First-principles data

We ran RPA@r2SCAN on CaO₂ (Fm3̄m) (remark: doubtful: a missing or small moment may come from starting with too little spin, or none) and found that its ΔE relative to I4/mmm is 602.3 meV/atom.